Computed values

[r2SCAN+rVV10] Ba₄Bi₂O in I4mm: shortest Ba–O bond length = 2.65 Å, shortest Ba–Bi bond length = 3.45 Å
[DFT (r2SCAN)] Zr₂NiAl in P2₁/m: shortest Ni–Al bond length = 2.55 Å, shortest Zr–Ni bond length = 2.59 Å
[DFT (r2SCAN)] Ca₂YGa₆ in P6/mmm: distance between nearest gallium atoms = 2.42 Å, shortest Y–Ga bond length = 3.24 Å, shortest Ca–Ga bond length = 3.26 Å
[DFT (r2SCAN)] CsRb₃Cd₂Pb₂ in Pm: shortest Cd–Pb bond length = 2.85 Å, shortest Rb–Pb bond length = 3.90 Å, shortest Cs–Rb bond length = 3.97 Å, distance between nearest rubidium atoms = 3.99 Å